First-principles data

r²SCAN+rVV10 with HSE06 band edges predicts that fluorine substituting for selenium (F_Se) in SeTe (P1) (Wyckoff position 1a (0.5, 0.23, 0.68)) has a no-phonon line energy for hole trapping by the defect in charge state -1 of 0.53 eV, an E_rel (h⁺ capture at q = -1) of 0.16 eV, an average vibrational quantum for hole capture by a center of charge -1 of 14 meV, a lower bound on the Huang–Rhys factor S for hole capture in charge state -1 of 11.6, a classical nonradiative hole-trapping barrier (defect charge -1 before capture) of 0.22 eV and a PL peak position for radiative hole capture by the -1 charge state of 0.37 eV.
r²SCAN with HSE06 band edges predicts that Si on P's site in SrGe2P2 (P42mc) has a ZPL energy for electron capture by the 0 charge state of 0.77 eV, a lattice reorganization energy λ (e⁻ capture, initial q = 0) of 0.23 eV, an average phonon energy for electron capture in charge state 0 of 21 meV, a S (Huang–Rhys, lower bound) for e⁻ capture at q = 0 of 11.1, a classical nonradiative multiphonon (NMP) barrier for electron capture in charge state 0 of 0.31 eV and an emission peak energy for radiative electron capture in charge state 0 of 0.54 eV.
r²SCAN with HSE06 band edges predicts that the boron self-interstitial (B_i) in lambda-praseodymium borate (remark: further charges may be stable) has a no-phonon line energy for hole trapping by the defect in charge state +1 of 3.69 eV, an E_rel (h⁺ capture at q = +1) of 1.38 eV, an average vibrational quantum for hole capture by a center of charge +1 of 98 meV, a lower bound on the Huang–Rhys factor S for hole capture in charge state +1 of 14.2 and a PL peak position for radiative hole capture by the +1 charge state of 2.30 eV.
r²SCAN+rVV10 with HSE06 band edges gives carbon substituting for phosphorus (C_P) in AsCa8I4P3 (R-3m) a no-phonon line energy for hole trapping by the defect in charge state -1 of 1.15 eV, an E_rel (h⁺ capture at q = -1) of 0.52 eV, an average vibrational quantum for hole capture by a center of charge -1 of 24 meV, a lower bound on the Huang–Rhys factor S for hole capture in charge state -1 of 21.5, a classical nonradiative hole-trapping barrier (defect charge -1 before capture) of 0.19 eV and a PL peak position for radiative hole capture by the -1 charge state of 0.63 eV.
r²SCAN with HSE06 band edges gives zirconium substituting for scandium (Zr_Sc) in zircon scandium vanadate (remark: further charges may be stable) a no-phonon line energy for hole trapping by the defect in charge state 0 of 3.58 eV, an E_rel (h⁺ capture at q = 0) of 0.91 eV, an average vibrational quantum for hole capture by a center of charge 0 of 82 meV, a lower bound on the Huang–Rhys factor S for hole capture in charge state 0 of 11.1, a classical nonradiative hole-trapping barrier (defect charge 0 before capture) of 1.96 eV and a PL peak position for radiative hole capture by the 0 charge state of 2.67 eV.
hybrid DFT (HSE06) gives beryllium substituting for carbon (Be_C) in 4H-silicon carbide (P63mc) (Wyckoff position 2a (0, 0, 0.19)) (remark: further charges may be stable) a no-phonon line energy for hole trapping by the defect in charge state -1 of 1.70 eV, an E_rel (h⁺ capture at q = -1) of 0.40 eV, an average vibrational quantum for hole capture by a center of charge -1 of 83 meV, a lower bound on the Huang–Rhys factor S for hole capture in charge state -1 of 4.8, a classical nonradiative hole-trapping barrier (defect charge -1 before capture) of 1.06 eV and a PL peak position for radiative hole capture by the -1 charge state of 1.30 eV.
r²SCAN with HSE06 band edges predicts that phosphorus substituting for selenium (P_Se) in FeSbSe (P21/c) has a no-phonon line energy for hole trapping by the defect in charge state -1 of 0.74 eV, an E_rel (h⁺ capture at q = -1) of 0.09 eV, a PL peak position for radiative hole capture by the -1 charge state of 0.65 eV and an emission FWHM at room temperature for hole capture in charge state -1 of 0.16 eV.
r²SCAN with HSE06 band edges gives fluorine substituting for sulfur (F_S) in orthorhombic lanthanum disulfide (direct coordinates 0.1 0.25 0.66, Wyckoff symbol 4c) a no-phonon line energy for hole trapping by the defect in charge state -1 of 0.76 eV, an E_rel (h⁺ capture at q = -1) of 0.49 eV, an average vibrational quantum for hole capture by a center of charge -1 of 19 meV, a lower bound on the Huang–Rhys factor S for hole capture in charge state -1 of 25.1 and a classical nonradiative hole-trapping barrier (defect charge -1 before capture) of 0.04 eV.
r²SCAN with HSE06 band edges predicts that the zirconium self-interstitial (Zr_i) in SrZrF6 (strontium hexafluorozirconate) (Cmme) (remark: further charges may be stable) has a no-phonon line energy for hole trapping by the defect in charge state +3 of 4.37 eV, an E_rel (h⁺ capture at q = +3) of 1.70 eV, an average vibrational quantum for hole capture by a center of charge +3 of 51 meV, a lower bound on the Huang–Rhys factor S for hole capture in charge state +3 of 33.2, a classical nonradiative hole-trapping barrier (defect charge +3 before capture) of 1.05 eV and a PL peak position for radiative hole capture by the +3 charge state of 2.67 eV.
r²SCAN with HSE06 band edges gives Al on Si's site in Mg2SiO4 (Cmc21) (remark: further charges may be stable) a ZPL energy for electron capture by the 0 charge state of 5.21 eV, a lattice reorganization energy λ (e⁻ capture, initial q = 0) of 1.46 eV, an average phonon energy for electron capture in charge state 0 of 70 meV, a S (Huang–Rhys, lower bound) for e⁻ capture at q = 0 of 20.8, a classical nonradiative multiphonon (NMP) barrier for electron capture in charge state 0 of 2.40 eV and an emission peak energy for radiative electron capture in charge state 0 of 3.75 eV.
r²SCAN with HSE06 band edges predicts that tungsten substituting for tantalum (W_Ta) in Li4Nb3O12Ta (R3) (remark: further charges may be stable) has a no-phonon line energy for hole trapping by the defect in charge state 0 of 4.20 eV, an E_rel (h⁺ capture at q = 0) of 0.63 eV, an average vibrational quantum for hole capture by a center of charge 0 of 62 meV, a lower bound on the Huang–Rhys factor S for hole capture in charge state 0 of 10.2, a classical nonradiative hole-trapping barrier (defect charge 0 before capture) of 5.07 eV and a PL peak position for radiative hole capture by the 0 charge state of 3.57 eV.
r²SCAN with HSE06 band edges gives copper substituting for titanium (Cu_Ti) in rutile titanium dioxide (P42/mnm) (remark: further charges may be stable) a ZPL energy for electron capture by the -1 charge state of 2.01 eV, a lattice reorganization energy λ (e⁻ capture, initial q = -1) of 0.66 eV, an average phonon energy for electron capture in charge state -1 of 79 meV, a S (Huang–Rhys, lower bound) for e⁻ capture at q = -1 of 8.3, a classical nonradiative multiphonon (NMP) barrier for electron capture in charge state -1 of 0.70 eV and an emission peak energy for radiative electron capture in charge state -1 of 1.36 eV.
r²SCAN with HSE06 band edges gives the nitrogen vacancy (V_N) in Ca4N4Ti (P-1) (on the 2i (0.03, 0.29, 0.89) site) (remark: further charges may be stable) a ZPL energy for electron capture by the +3 charge state of 1.57 eV, a lattice reorganization energy λ (e⁻ capture, initial q = +3) of 0.42 eV, an average phonon energy for electron capture in charge state +3 of 46 meV, a S (Huang–Rhys, lower bound) for e⁻ capture at q = +3 of 9.0, a classical nonradiative multiphonon (NMP) barrier for electron capture in charge state +3 of 0.81 eV and an emission peak energy for radiative electron capture in charge state +3 of 1.16 eV.
r²SCAN with HSE06 band edges gives a sulfur-on-cadmium antisite defect (S_Cd) in zinc blende cadmium sulfide (remark: further charges may be stable) a ZPL energy for electron capture by the +1 charge state of 1.27 eV, a lattice reorganization energy λ (e⁻ capture, initial q = +1) of 0.53 eV, an average phonon energy for electron capture in charge state +1 of 19 meV, a classical nonradiative multiphonon (NMP) barrier for electron capture in charge state +1 of 0.26 eV, an emission peak energy for radiative electron capture in charge state +1 of 0.74 eV and a spectral width of the emission at room temperature (e⁻ capture, initial q = +1) of 0.40 eV.
r²SCAN+rVV10 with HSE06 band edges predicts that a selenium-on-cadmium antisite defect (Se_Cd) in ordered Mg0.5Cd0.5Se (P-4m2) has a ZPL energy for electron capture by the +1 charge state of 1.76 eV, a lattice reorganization energy λ (e⁻ capture, initial q = +1) of 0.64 eV, an average phonon energy for electron capture in charge state +1 of 22 meV, a S (Huang–Rhys, lower bound) for e⁻ capture at q = +1 of 28.6, a classical nonradiative multiphonon (NMP) barrier for electron capture in charge state +1 of 0.49 eV and an emission peak energy for radiative electron capture in charge state +1 of 1.12 eV.
r²SCAN with HSE06 band edges gives nitrogen substituting for oxygen (N_O) in BaGeO9Si3 (P-6c2) (Wyckoff position 6k (0.41, 0.26, 0.25)) a ZPL energy for electron capture by the 0 charge state of 3.63 eV, a lattice reorganization energy λ (e⁻ capture, initial q = 0) of 1.39 eV, an average phonon energy for electron capture in charge state 0 of 85 meV, a S (Huang–Rhys, lower bound) for e⁻ capture at q = 0 of 16.4, a classical nonradiative multiphonon (NMP) barrier for electron capture in charge state 0 of 0.91 eV and an emission peak energy for radiative electron capture in charge state 0 of 2.24 eV.
r²SCAN+rVV10 with HSE06 band edges gives a sulfur-on-arsenic antisite defect (S_As) in AsInS4 (I-4) a no-phonon line energy for hole trapping by the defect in charge state -1 of 1.58 eV, an E_rel (h⁺ capture at q = -1) of 0.49 eV, an average vibrational quantum for hole capture by a center of charge -1 of 23 meV, a lower bound on the Huang–Rhys factor S for hole capture in charge state -1 of 21.6, a classical nonradiative hole-trapping barrier (defect charge -1 before capture) of 0.61 eV and a PL peak position for radiative hole capture by the -1 charge state of 1.09 eV.
r²SCAN with HSE06 band edges gives magnesium substituting for gallium (Mg_Ga) in monoclinic gallium(III) sulfide (Wyckoff position 4a (0, 0.07, 0)) (remark: further charges may be stable) a ZPL energy for electron capture by the 0 charge state of 2.08 eV, a lattice reorganization energy λ (e⁻ capture, initial q = 0) of 0.44 eV, an average phonon energy for electron capture in charge state 0 of 35 meV, a S (Huang–Rhys, lower bound) for e⁻ capture at q = 0 of 12.5, a classical nonradiative multiphonon (NMP) barrier for electron capture in charge state 0 of 1.54 eV and an emission peak energy for radiative electron capture in charge state 0 of 1.64 eV.
r²SCAN with HSE06 band edges gives the boron vacancy (V_B) in B2MoO9Pr2 (P-1) (on the 2i (0.24, 0.75, 0.84) site) (remark: further charges may be stable) a no-phonon line energy for hole trapping by the defect in charge state -3 of 2.84 eV, an E_rel (h⁺ capture at q = -3) of 0.90 eV, an average vibrational quantum for hole capture by a center of charge -3 of 41 meV, a lower bound on the Huang–Rhys factor S for hole capture in charge state -3 of 21.8, a classical nonradiative hole-trapping barrier (defect charge -3 before capture) of 1.04 eV and a PL peak position for radiative hole capture by the -3 charge state of 1.94 eV.
r²SCAN+rVV10 with HSE06 band edges gives F vacancy in SrSb2F12 (P-1) (site 2i at 0.44 0.79 0.09) (remark: further charges may be stable) a no-phonon line energy for hole trapping by the defect in charge state 0 of 5.12 eV, an E_rel (h⁺ capture at q = 0) of 1.63 eV, an average vibrational quantum for hole capture by a center of charge 0 of 58 meV, a lower bound on the Huang–Rhys factor S for hole capture in charge state 0 of 28.1, a classical nonradiative hole-trapping barrier (defect charge 0 before capture) of 1.88 eV and a PL peak position for radiative hole capture by the 0 charge state of 3.49 eV.
r²SCAN+rVV10 with HSE06 band edges predicts that the antimony self-interstitial (Sb_i) in Al2Cs3Sb3 (P21/m) has a no-phonon line energy for hole trapping by the defect in charge state 0 of 0.64 eV, an E_rel (h⁺ capture at q = 0) of 0.24 eV, an average vibrational quantum for hole capture by a center of charge 0 of 16 meV, a lower bound on the Huang–Rhys factor S for hole capture in charge state 0 of 14.6, a classical nonradiative hole-trapping barrier (defect charge 0 before capture) of 0.16 eV and a PL peak position for radiative hole capture by the 0 charge state of 0.40 eV.
r²SCAN with HSE06 band edges predicts that interstitial Au in Au2(Se2O5)(SeO3)2 (C2/c) (remark: further charges may be stable) has a ZPL energy for electron capture by the +2 charge state of 2.23 eV, a lattice reorganization energy λ (e⁻ capture, initial q = +2) of 0.76 eV, an emission peak energy for radiative electron capture in charge state +2 of 1.47 eV and a spectral width of the emission at room temperature (e⁻ capture, initial q = +2) of 0.50 eV.
r²SCAN+rVV10 with HSE06 band edges predicts that a tellurium-on-selenium antisite defect (Te_Se) in Ba4In2Se5Te2 (P4/mbm) (Wyckoff position 8k (0.34, 0.84, 0.2)) (remark: further charges may be stable) has a ZPL energy for electron capture by the +1 charge state of 2.36 eV, a lattice reorganization energy λ (e⁻ capture, initial q = +1) of 0.46 eV, an average phonon energy for electron capture in charge state +1 of 14 meV, a S (Huang–Rhys, lower bound) for e⁻ capture at q = +1 of 33.8, a classical nonradiative multiphonon (NMP) barrier for electron capture in charge state +1 of 1.96 eV and an emission peak energy for radiative electron capture in charge state +1 of 1.90 eV.
r²SCAN with HSE06 band edges predicts that the scandium self-interstitial (Sc_i) in O6Sc3Y (Ia-3) (remark: further charges may be stable) has a no-phonon line energy for hole trapping by the defect in charge state +2 of 4.07 eV, an E_rel (h⁺ capture at q = +2) of 0.71 eV, an average vibrational quantum for hole capture by a center of charge +2 of 72 meV, a lower bound on the Huang–Rhys factor S for hole capture in charge state +2 of 9.8, a classical nonradiative hole-trapping barrier (defect charge +2 before capture) of 4.00 eV and a PL peak position for radiative hole capture by the +2 charge state of 3.37 eV.